crystal & space group & method & formation enthalpy [eV/atom] \\
\hline
orthorhombic LiPtAsS2 & Cmc21 & GGA-PBE & -0.69 \\